[r2SCAN] SrLaRh₅As₂ (P4/mmm), Zr-for-La substitution (Zr_La), 1/4 substitution: average DOS within approximately ±0.4 eV of the Fermi level = 0.470 states/eV per atom
[r2SCAN] In₅AlN₃As₃ (P3m1), +1.5% [0001]/[11-20] shear strain: average DOS within approximately ±0.4 eV of the Fermi level = 0.078 states/eV per atom, strain energy per atom = 0.402 meV per atom, shear stress τ = 0.415 GPa